Computed values

crystal, symmetry, system, method, remark, result, lab value
La3GaOS5, Pnma, -, DFT-r2SCAN, -, electron mass (along b) 0.38 m_e; electron mass (along a) 0.50 m_e; electron mass (along c) 1.3 m_e, -
cubic Ba3SrMg2Ir2O12 (310), Pn-3m, -, DFT-r2SCAN, may be polar, surface energy 1.4 J/m2, -
tetragonal FrLiMnSe2, I-4m2, -, r²SCAN+rVV10 shifted to the HSE06 gap, -, refractive index at 589 nm (across c) 2.32; refractive index at 589 nm (along c) 2.19, -
monoclinic Sr2IrZn2, C2/m, -, DFT-r2SCAN, -, shear modulus 19.9 GPa; Young's modulus 51.6 GPa; Poisson ratio 0.30; density 6.49 g/cm³; hydrostatic bulk modulus 41.8 GPa; universal anisotropy index 0.31, -
La2FeCoGe2C, Cm, -, DFT-r2SCAN, -, resistivity times mean free path along worst axis 74.9 ×10⁻¹⁶ Ω m², -
orthorhombic silver thiogallate, Pna21, hole self-trapping, DFT-r2SCAN, no self-trapped carrier was found, trapping energy 0.00 eV, -
trigonal NaCoIO6, P312, -, DFT-r2SCAN, -, quadrupole coupling size (Co) 152 MHz; highest NQR line (Co) 32.5 MHz; field gradient Vzz (I) 5.80 ×10²¹ V/m²; field gradient's asymmetry (I) 0.45; quadrupole coupling size (I) 96.4 MHz; highest NQR line (I) 27.9 MHz, -
monoclinic Tl2PdF4, C2/m, -, r²SCAN shifted to the HSE06 gap, -, refractive index at 589 nm (at 45° from a) 1.86; refractive index at 589 nm (at 40° from c) 1.94; refractive index at 589 nm (along b) 1.95, -
D03 Fe3Ga, -, -, DFT (LDA), -, density of states within about 0.4 eV of the Fermi level 1.031 states/eV per atom; spin polarisation near the Fermi level -16.08 %; largest spin moment on one atom 2.309 μB, "ordered moment = 1.5 μB (for Fe, 298 K, site A)"
film of Fm-3m LaTe (100) on P-4m2 AlGaAs2 (001) [zincblende (100)], -, -, r²SCAN+rVV10, -, shortest distance across 2.88 Å; interface dipole -1.26 eV, -
hexagonal FeZn15, P-6m2, -, DFT-r2SCAN, -, density 7.77 g/cm³, -
tetragonal NdCo2As2, I4/mmm, -, OFR2, -, density of states within about 0.2 eV of the Fermi level 1.401 states/eV per atom; spin polarisation near the Fermi level 64.94 %; largest spin moment on one atom 2.586 μB, -
rhombohedral GeBi2Te4, R-3m, -, DFT (LDA), -, hole mass (harmonic mean over directions) 0.166 m_e, -
Sn3S2Se2Te2, P3m1, -, rVV10, -, volume 28 Å³/atom, -
"film of Pm-3m TiIr3 (110) on F-43m GaSb (110), fit 2", -, -, r²SCAN+rVV10, this method failed a lab check: work of separation, work of separation 2.92 J/m², -
KAl2(PO4)2F·4H2O, Pba2, electrons, HSE06 + SOC, -, highest power factor over relaxation time (300 K) 3.1 ×10¹⁰ W/(m K² s); highest power factor over relaxation time (600 K) 8.5 ×10¹⁰ W/(m K² s); highest power factor over relaxation time (900 K) 16 ×10¹⁰ W/(m K² s), -
tetragonal Li2HgBr4, I-42m, P = 0.5 GPa, HSE06+BSE, -, binding energy of the lowest direct exciton 0.727 eV; energy of the lowest bright exciton 2.851 eV; refractive index at 589 nm with excitons 2.158, -
film of P-6m2 NbN (10-10) on Pnma SrSnO3 (010), -, -, r²SCAN+rVV10, this method failed a lab check: work of separation, work of separation 2.05 J/m², -
orthorhombic Hf3Al5, Pmmm, -, DFT-r2SCAN, -, states at Fermi level with spin-orbit coupling 0.43 per eV per atom; cohesive energy with spin-orbit coupling 4.94 eV/atom, -
orthorhombic TlMn2Cl5, Cmcm, -, r²SCAN+U+rVV10 shifted to the HSE06 gap, -, refractive index at 589 nm (along a) 1.98; refractive index at 589 nm (along b) 1.95; refractive index at 589 nm (along c) 1.97, -
tetragonal Sc2ZrZn5, I4/mmm, -, DFT-r2SCAN, -, mean interband ε2 from 800 to 2500 nm 36, -
orthorhombic La2Pd3Au4, Fmmm, -3% biaxial strain parallel to (100), SOGGA, -, density of states within about 0.2 eV of the Fermi level 0.409 states/eV per atom, -
monoclinic Fe3Rh2Ir4, C2/m, -, DFT-r2SCAN, -, net magnetic moment 0.0 μB/atom, -
orthorhombic NbGa2, Pnma, -, DFT-r2SCAN, -, states at the Fermi level 0.33 per eV per atom, -
CdSe/In0.875Ga0.125As on In0.875Ga0.125As(110), -, -, HSE06 + SOC, -, hole barrier from the first layer into the second -0.771 eV; calculated first layer's gap 1.369 eV; calculated second layer's gap 0.340 eV, -
corundum-type titanium(III) oxide (11-20), -, 7.6 Å thick film, PBEsol+DMFT, -, largest lasting moment of a d shell in the paramagnet 0.206 μB; largest instantaneous moment of a d shell 1.376 μB; mass enhancement of the quasiparticles 1.386, -
Na8CaZnW2N8, C2, -, DFT-HSE06, -, net magnetic moment 0.0 μB/atom, -
"P6/mmm ScB2(10-11) on P-4m2 AlInP2(100) [zincblende (110)], fit 2", -, -, r²SCAN+rVV10, -, shortest distance across 1.96 Å; interface dipole -0.750 eV, -
tetragonal ErBi2O4Cl (001), P4/mmm, "terminated by a half-occupied layer of Cl, with Bi beneath", DFT-r2SCAN, -, surface energy 0.4 J/m2, -
beta-manganese(II) sulfide, F-43m, -, DFT-HSE06, -, calculated band gap 3.3 eV, -
rhombohedral In2GaAlSb4, R3m, -, r²SCAN+SOC, -, formation energy -0.2 eV/atom, -
WMo2CrC4, Pmm2, Pmm2 order with 67% unlike pairs, DFT-r2SCAN, -, density of states within about 0.4 eV of the Fermi level 0.240 states/eV per atom; energy relative to the Pmm2 order with 44% unlike pairs 6.621 meV/atom, -